DFT results

Crystal, Symmetry, Method, Unit cell volume (Z = 2) [Å³]
Lu2Ir3B6, Cmmm, r2SCAN, 254.5